First-principles data

* Cu2MgI4 (I-42m, No. 121): hybrid DFT (HSE06) calculated energy band gap 3.41 eV
* Tl2Pb2US6 (C2/m, No. 12): hybrid DFT (HSE06) calculated energy band gap 2.11 eV
* MgPb2SnSe4 (C2/m, No. 12), P = 3 GPa: M06-HF calculated energy band gap 4.43 eV
* CdAlAsSe (R3m): hybrid DFT (HSE06) calculated energy band gap 1.97 eV